Calculated properties

crystal & symmetry & functional & momentum scattering time of holes [fs] & c-axis hole mobility (tetragonal, trigonal or hexagonal crystal) [cm²/(V s)] & μ_p along the axis of maximum hole mobility, from full matrix elements [cm²/(V s)] & thermopower magnitude at a hole density of 10¹⁸ cm⁻³ from the same model [uV/K] & hole density-of-states effective mass (HSE06 bands) [m_0] & ab-plane electron mobility μ_e for tetragonal, trigonal or hexagonal symmetry [cm²/(V s)] \\
\hline
tetragonal BaCs2Br4 & I-42d & PBEsol, with HSE06's band energies & 1 & 2 & 2 & 630 & 3.39 & 28 \\